DFT results

Calculations on Y3S4 [R3m] with vdW-DF-cx yield a ΔEf of -2.08 eV atom⁻¹.
Calculations on MgHf4Zn [P4/mmm] with r2SCAN yield a ΔEf of -0.08 eV atom⁻¹.
Calculations on Ba6SbB3S12 [P2_1/c, no. 14] with optB86b-vdW yield a ΔEf of -1.53 eV atom⁻¹.
Calculations on Rb3Al2H9 [P63/mmc] with r2SCAN yield a ΔEf of -0.31 eV atom⁻¹.
Calculations on SrGeNb2O8 [C2/m, no. 12] with PBEsol yield a ΔEf of -2.49 eV atom⁻¹.
With SCAN+rVV10, we obtain for ZnBa2O2Cl2 [C2/m, no. 12] a ΔEf of -2.61 eV atom⁻¹.
With r2SCAN, we obtain for BaNiCu2 [R-3m] a ΔEf of 0.01 eV atom⁻¹.
Calculations on Rh2CaBa3O9 [C2/c, no. 15] with r2SCAN yield a ΔEf of -2.14 eV atom⁻¹.
Calculations on AgLuBaSe3 [Cmcm, no. 63] with r2SCAN yield a ΔEf of -1.75 eV atom⁻¹.
With r2SCAN+rVV10, we obtain for YErNa2Te4 [P2/m, no. 10] a ΔEf of -1.56 eV atom⁻¹.
Calculations on Ag2Au5Mn [I4/mmm, no. 139] with PBEsol yield a ΔEf of -0.05 eV atom⁻¹.
With r2SCAN+U, we obtain for inverse spinel Fe2NiO4 [Imma, no. 74] a ΔEf of -1.60 eV atom⁻¹. Experiment gives Fe2NiO4 (Fd-3m) a formation enthalpy of -1084 kJ/mol (298 K).
With optB88-vdW, we obtain for Sn4Pt3Ni5Zr4 [P-43m, no. 215] (remark: doubtful: it includes the strain energy of another functional's geometry) a ΔEf of -0.60 eV atom⁻¹.
With r2SCAN+rVV10, we obtain for Sc3Gd2Rb5O10 [C2/m, no. 12] a ΔEf of -2.95 eV atom⁻¹.
With PET-MAD-S 1.6 (machine-learned potential), we obtain for ScLaLi2Te4 [P2/m, no. 10] a ΔEf of -1.48 eV atom⁻¹.
Calculations on Nb2Ti4W2Ta [C2/m, no. 12] with N12 (remark: doubtful: it includes the strain energy of another functional's geometry) yield a ΔEf of 0.01 eV atom⁻¹.
Calculations on KY2AgS4 [Cmcm] with r2SCAN yield a ΔEf of -1.85 eV atom⁻¹.
Calculations on GeNb4Se8 [P6_3/mmc, no. 194] with r2SCAN yield a ΔEf of -0.91 eV atom⁻¹.
With r2SCAN+rVV10, we obtain for Al(NO3)(SeO4)·7H2O [P-1, no. 2] a ΔEf of -1.15 eV atom⁻¹.
With r2SCAN+rVV10, we obtain for Nb3CuO8 [P2_1/c, no. 14] a ΔEf of -2.62 eV atom⁻¹.
Calculations on InCu10Ca [Pmmm, no. 47] with r2SCAN yield a ΔEf of -0.03 eV atom⁻¹.
Calculations on L21 VRu2Ge with PET-OMat (a learned potential that was trained on PBE), at its own relaxed structure and not DFT's yield a ΔEf of -0.33 eV atom⁻¹.
Calculations on CeB4 [P4/mbm, no. 127] with PBE yield a ΔEf of -0.63 eV atom⁻¹.
With r2SCAN+rVV10, we obtain for NaOH·4H2O [C2, no. 5] a ΔEf of -1.17 eV atom⁻¹.
Calculations on CdLaPO [R-3m, no. 166] with WC (remark: doubtful: it includes the strain energy of another functional's geometry) yield a ΔEf of -1.90 eV atom⁻¹.
With HSE06, we obtain for TiTe3O8 [Ia-3] a ΔEf of -1.52 eV atom⁻¹.
Calculations on NbCu2NdBa2O8 [P4/mmm, no. 123] with r2SCAN yield a ΔEf of -2.59 eV atom⁻¹.
Calculations on BaAuNiGa [R3m] with r2SCAN yield a ΔEf of -0.37 eV atom⁻¹.
Calculations on LaSi5 [C2/m] with r2SCAN yield a ΔEf of -0.17 eV atom⁻¹.
Calculations on SnTiSc [P4/nmm, no. 129] with r2SCAN yield a ΔEf of -0.59 eV atom⁻¹.
With r2SCAN+SOC, we obtain for Ga2Y3SiGe [Cm, no. 8] a ΔEf of -0.82 eV atom⁻¹.
Calculations on Al7P2As2Sb3 [R3m, no. 160] with r2SCAN yield a ΔEf of -0.43 eV atom⁻¹.